First-principles data

| Crystal | Symmetry | Functional | Result |
|---|---|---|---|
| monazite-type CaSeO₄ | P2₁/c, No. 14 | r2SCAN | volume of the unit cell 314.4 Å³; number of atoms in the cell 24 |
| TiBrCl₂ | P1, No. 1 | rVV10 | cell volume V 197.5 Å³; number of atoms in the cell 8 |
| NbTa₂Mo | Fm3̄m, No. 225 | PBEsol | unit cell volume 270.1 Å³; number of atoms in the cell 16 |
| ZrRhPdAl | I4̄m2, No. 119 | r2SCAN | unit cell volume 127.9 Å³; number of atoms in the cell 8 |
| Sn₄S₅Te₃ | P3m1, No. 156 | rVV10 | unit cell volume 324.6 Å³; number of formula units Z 1; volume per atom 27.05 Å³ |
| SnS₂ | I4̄2d, No. 122 | HSE06 | volume of the conventional unit cell (12 atoms) 356.6 Å³ |
| InTiF₄ | P4̄3m, No. 215 | LAK | unit-cell volume (6 atoms) 132.4 Å³ |
| AgTlS₂ | R3̄m, No. 166 | PET-OMat-S (machine-learned potential) | cell volume V (hexagonal axes, Z = 3) 252.8 Å³; volume per atom 21.06 Å³ |